DFT results

- CrMnTiO₆ (P312): r²SCAN (remark: not the ground state) total magnetic moment 5.00 μB per formula unit
- Pb2RuSnO6 (I4/m): SCAN net magnetic moment 0.00 μB per formula unit
- WLuB₄ (Pbam): HSE06 net magnetic moment 0.00 μB per formula unit
- clinopyroxene FeCaGe₂O₆: r²SCAN (remark: other calculations of this phase find no net moment) magnetic moment 4.01 μB/formula unit
- Mo₂O₆·H₂O (Cmc2₁): r2SCAN+rVV10 total magnetic moment per formula unit 0.00 μB
- AlGa₂Se₂S₂ (P6₃/mmc): r2SCAN+rVV10 magnetic moment 0.00 μB per formula unit
- Ca₄Sb₃ (I-43d): r²SCAN total spin moment per formula unit 0.00 μB
- TeClF₃ (P4₁): r2SCAN+rVV10 total magnetic moment 0.00 μB/formula unit
- Cu₄NbIn (F-43m): PBEsol+SOC (remark: doubtful: a missing or small moment may come from starting with too little spin, or none) total magnetic moment per formula unit 0.00 μB
- NbCu₂CsTe₄ (Pma2): r2SCAN+rVV10 magnetic moment per formula unit 0.00 μB
- GaInMn₂La₆S₁₄ (P3): B1WC (remark: not the ground state) magnetic moment 10.00 μB/formula unit
- BaSe2 (C2/c): r2SCAN+rVV10 total magnetic moment per formula unit 0.00 Bohr magnetons
- Lu₂SbSe₃I₃ (Cm): rev-vdW-DF2 total magnetic moment per formula unit 0.00 Bohr magnetons
- PtV₄B₄ (Immm): r²SCAN (remark: the magnetic order is undecided) total magnetic moment 0.00 μB/formula unit
- CaCo2Zn9 (I41/amd): r²SCAN magnetic moment 0.00 μB per formula unit
- Hf2TiSnC2 (P63/mmc): r²SCAN net moment per formula unit 0.00 μB
- SnCd₂Rb₂Sb (P4mm): r²SCAN magnetic moment 0.00 μB/formula unit
- Bi4MnO8 (P63mc): r²SCAN (remark: another spin order may be lower) magnetic moment per formula unit 3.00 μB
- Co₈CrZr₃ (R3m): r²SCAN magnetic moment 13.39 μB/formula unit
- Cu₂YbCa₂O₄Br₂ (I4/mmm): r2SCAN+U+rVV10 total magnetic moment per formula unit 0.00 μB
- FeLaGeN (P4/nmm): r²SCAN total magnetic moment 2.21 μB/formula unit
- In12Ga11Sn2P23 (Pmm2): r2SCANh magnetic moment 0.00 μB/formula unit
- MnVF4 (P2): r2SCAN+U total magnetic moment 0.67 μB per formula unit
- NiCoHfSi₂ (I-4m2): rVV10 (remark: other calculations of this phase find no net moment) net magnetic moment 0.78 μB/formula unit
- CoZrF6 (R-3): HISS (remark: other calculations of this phase find no net moment) magnetic moment 3.00 μB per formula unit
- MoMn2Al (Fm-3m): MS2 (remark: doubtful) net magnetic moment 5.20 μB per formula unit
- KHf2N3 (I4/mmm): r²SCAN net magnetic moment 0.00 μB per formula unit
- LaSc3 (Imm2): r²SCAN magnetic moment per formula unit 0.63 μB
- Lu₂PbF₈ (C2/m): r²SCAN total spin moment 0.00 μB/formula unit
- CoFe (Pm-3m): LDA magnetic moment 4.31 μB per formula unit
- GaCoPt₂ (P4/mmm): r²SCAN magnetic moment per formula unit 0.00 μB
- LuSrO₂Br (Cmcm): PBE magnetic moment per formula unit 0.00 μB